Calculated properties

Crystal	Symmetry	System	Theory	Remark	Result
KCeIn2Br6	R3, #146	-	r2SCAN+U shifted to the HSE06 gap	-	optical absorption edge at 1 μm⁻¹ (direct transitions only) 4.37 eV; calculated optical absorption onset relative to E_g 0.44 eV; optical absorption edge at 10 μm⁻¹ (direct transitions only) 5.67 eV; direct absorption coefficient at 589 nm 0.00 per μm; η_max of an ideal 0.5 μm thick solar cell (direct transitions only) 0.0 %
MgGa2Te4	I-42m, #121	-	r2SCAN and r2SCAN+rVV10	-	refractive index n_⊥ for polarisation normal to c 2.869; refractive index for light polarized along the c axis 2.762
AlSiCN	P3m1, #156	-	perturbation theory (r2SCAN)	-	AMSET input high-frequency relative permittivity 5.3
Tl5YF8	I-4	-	HSE06	-	calculated energy band gap 3.97 eV
Ba3LaZn4	P4/mmm, #123	-	r2SCAN	-	La local moment 0.10 μ_B
Ba2AuP(111) surface	Cmcm, #63	-	r2SCAN+rVV10	-	specific surface energy 0.59 J/m²
ZrTi3Nb	C2/m, #12	-	r2SCAN	-	magnetic moment 0.00 μ_B/atom
Re2BeB2	P4/mbm	-	r2SCAN	-	v_F (rms) 5.23 10⁵ m/s; plasma frequency along the a axis 2.75 eV; ħω_p,b 2.75 eV; unscreened plasma frequency along c 4.07 eV
CuGa5	Cmmm, #65	-	r2SCAN	-	E_f 0.08 eV atom⁻¹
junction between Ca0.5Pb0.5SnO3 and CaHf0.75Sn0.25O3 on a (001) CaHf0.75Sn0.25O3 substrate	-	-	a dielectric-dependent hybrid+SOC	-	VBO (Ca0.5Pb0.5SnO3 − CaHf0.75Sn0.25O3) 1.231 eV; calculated band gap E_g of Ca0.5Pb0.5SnO3 3.401 eV; calculated band gap E_g of CaHf0.75Sn0.25O3 6.655 eV
B3 MgS	-	-	r2SCAN-L	-	calculated direct gap E_g^dir 3.97 eV
MgHfAuIn	P4mm, #99	-	r2SCAN	-	bare intraband plasma frequency ħω_p 4.75 eV; minimum principal-axis bare plasma energy ħω_p,min 4.61 eV; energy of the lowest plasmon mode 11.83 eV; Q_LSP (−ε′/ε″) at 633 nm 0.14; solar absorptance at zero transmittance 39 %; visible light transmittance of a 10 nm film 19 %
CaEuAl3O7	P21	-	r2SCAN	-	width of the fully spin-polarized energy window below the VBM 0.31 eV; energy of the other spin channel's band edge above the conduction band minimum 3.91 eV
NbGeAs	P4/nmm	-	PBEsol+DMFT	-	calculated energy band gap 0.00 eV
Cd3BeTe4	I-42m, #121	H in an interstitial position	r2SCAN+rVV10, against HSE06's band edges	-	E_C − E_D 1.15 eV; E_A − E_V 0.92 eV; depth of the deepest CTL from the closest band edge 0.92 eV; formation energy of H_i⁺ at the VBM 1.09 eV
InGaAs2	Cmmm, #65	-	HSE06	doubtful: it includes the strain energy of another functional's geometry	E_f 0.21 eV atom⁻¹
Sm2Co7B3	P6/mmm, #191	-	r2SCAN	-	energy above the convex hull 56 meV atom⁻¹; density ρ 8.78 g/cm3; net non-4f magnetic moment 5.54 μB per formula unit
HfZr2Co6Sn3	Immm, #71	-	r2SCAN	-	lowest zone-center optical phonon frequency (negative if imaginary) 110.3 1/cm
NiS6F2	C2/m	-	r2SCAN+rVV10	-	⟨μ_spin(Ni)⟩ including induced moments 2 μ_B
MnTiO3-II	-	-	r2SCAN+U	-	mean Bader effective charge Q_B of Mn 1.55 e; mean Bader effective charge Q_B of Ti 2.36 e; mean Bader effective charge Q_B of O -1.30 e
thoreaulite (SnTa2O6)	-	H in an interstitial position	the study of a defect (r2SCAN, against HSE06's band edges)	-	defect formation enthalpy at mid-gap E_F under the growth conditions most favourable to the defect 1.17 eV
Sr2RhPt3Sb4	P-4m2, #115	-	r2SCAN	-	electric field gradient V_zz at Sr 0.73 ×10²¹ V/m²; strontium electric field gradient (EFG) asymmetry parameter 0.03; unsigned quadrupole coupling constant (QCC) of Sr 5.40 MHz; highest Sr NQR frequency 0.900 MHz; rhodium electric field gradient (EFG) asymmetry parameter 0.00
Sc2InAlN4	Pm, #6	(010) in-plane biaxial strain of +0.5%	MN15	-	calculated E_g (direct) 4.601 eV
In(110) on a TaAs2(20-1) substrate	-	-	r2SCAN+rVV10	-	work of separation (WoS) 1.54 J/m²; minimum distance across the interface d_min 2.77 Å; Φ(In) − Φ(TaAs2) -1.02 eV
GaP(110) on a BaZnOS(110) substrate	-	-	r2SCAN+rVV10	-	work of separation (WoS) 1.07 J/m²; minimum distance across the interface d_min 1.62 Å; interface dipole Δ 1.15 eV
Ac2Ag2In	Cmmm, #65	-	r2SCAN	-	density of electronic states at ε_F 0.59 per eV per atom
PtB	I4/mmm, #139	-	r2SCAN	-	B–B nearest-neighbor distance 1.71 Å; nearest-neighbour bond length d(Pt–B) 2.17 Å
Ta4CoB	P4/mcc, #124	-	r2SCAN	metallic, and in good metals electrons carry most of the heat	ratio of bulk to shear moduli (K/G) 1.88; longitudinal speed of sound 5.27 km s⁻¹; speed of sound (transverse waves) 2.94 km s⁻¹; average speed of sound 3.27 km s⁻¹; Debye temperature (Θ_D) 400 K; κ_L,min 1.0 W/mK
Na2Ca3NpO6	C2/m, #12	-	r2SCAN	-	E_f -2.94 eV atom⁻¹
Rb2TaPo3O12	R-3m, #166	-	r2SCAN	-	σ_abs/V for a small spherical nanoparticle in water at λ = 400–700 nm 11 μm²/μm³; σ_abs/V for a small spherical nanoparticle in water at λ = 700–1350 nm 6.3 μm²/μm³
FeTa2O6	P4_2/mnm, #136	at T = 300 K	r2SCAN+U	-	100 × F_cubic/F_harmonic at classical thermal displacements 15; four-phonon percentage of the total scattering rate of heat-carrying phonons 11; Wigner coherence term as a percentage of total κ_L 9
FeCoB2	Pmn21	-	r2SCAN	-	⟨ε_2^inter⟩ (800–2500 nm) 36